Simulation summary

[HSE06] intermetallic ZrAgAu4 in F-43m, keeping the ZrAgCu4 lattice: DOS near EF (about ±0.2 eV) = 0.298 states/eV per atom
[HSE06] C2H6Zn in P21/c: calculated band-gap energy = 5.46 eV
[HSE06] K3Fe(CN)6 in P21/c: calculated band-gap energy = 3.20 eV
[r2SCAN+U] Li2CeMoO4 (lithium cerium molybdenum oxide) in I-4m2: theoretical density = 5.25 g/cm³
[GGA-PBEsol] K2HSBr in P21/m: lowest optical phonon frequency at Γ (imaginary shown as negative) = 41.77 1/cm, mean electronic dielectric constant ε∞ = 2.775, zero-frequency electronic refractive index (directional average) = 1.666
[r2SCAN+rVV10 shifted to the HSE06 gap] HgAlTeI in P3m1: calculated excess of the optical onset over the energy gap = 0.14 eV, direct absorption edge (α = 10 μm⁻¹) = 3.02 eV, α_dir(589 nm) = 0.00 per μm, ideal PCE at 0.5 μm absorber thickness (direct transitions only) = 7.8 %
[r2SCAN+D3] cattierite (CoS2): bulk modulus K = 123 GPa; vs measured: bulk modulus 118.3 GPa (cattierite, single crystal, linear P-V fit to 3.6 GPa, static compression)
[r2SCAN+rVV10] Gd2Sn2O7(110) on top of cubic HfO2(110): ideal work of separation (W_sep) = 1.92 J/m2, shortest nearest-neighbor distance across the interface = 2.03 Å, interfacial dipole shift = -0.32 eV
[GGA-PBEsol] InTaO4 (indium tantalum oxide) in C2: ΔEf = -2.40 eV atom⁻¹
[HSE06] intermetallic MgMn2Pd5 in I4/mmm, neutral vacancy on the Mg sublattice (V_Mg), periodic cell with 32 atoms: DOS near EF (about ±0.4 eV) = 0.194 states/eV per atom, total spin moment ms of the cell = 0.000 μ_B, largest single-site spin moment (m_max) = 4.431 μ_B
[r²SCAN] intermetallic WMo2 in Cmmm: DOS near EF (about ±0.2 eV) = 0.493 states/eV per atom, polarization-averaged intraband plasma energy = 7.591 eV, ρ × λ (directional average) = 7.249 10⁻¹⁶ Ω m²
[r2SCAN and r2SCAN+rVV10] NaClO2·3H2O in P-1: highest LO frequency of the IR-active modes = 3641 1/cm
[r²SCAN] La7Pd2S2 (lanthanum palladium sulfide) in Imm2: ΔEf = -1.08 eV atom⁻¹
[r²SCAN] TaCrMn4 in F-43m: Cr-site μ_spin magnitude (incl. SOC) = 3.20 μ_B, Mn-site μ_spin magnitude (incl. SOC) = 2.64 μ_B
[r2SCAN+rVV10] two-layer ScPS4: kn = 42.0 GPa/nm, ks = 13.4 GPa/nm, z_min(upper-layer nuclei) − z_max(lower-layer nuclei) = 1.788 Å
[Boltzmann equation in PET-MAD, on a structure that the potential relaxed and DFT didn't] ordered Ge0.5Si0.5 in R-3m, temperature: 300: isotropic average of the lattice thermal conductivity κl at 300 K from MLP-based BTE calculations = 41.05 W m⁻¹ K⁻¹, lattice thermal conductivity along the most conductive direction at 300 K from the Boltzmann transport equation with a machine-learned potential = 49.66 W m⁻¹ K⁻¹, lattice thermal conductivity along the least conductive direction at 300 K (BTE, machine-learned potential) = 23.82 W m⁻¹ K⁻¹, ratio of maximum to minimum directional lattice thermal conductivity at 300 K from the Boltzmann transport equation with a machine learning interatomic potential = 2.09, average lattice thermal conductivity without isotope scattering at 300 K from the Boltzmann transport equation with a machine-learned interatomic potential = 45.31 W m⁻¹ K⁻¹, avg. phonon linewidth/frequency (300 K, BTE, ML potential) = 0.35 %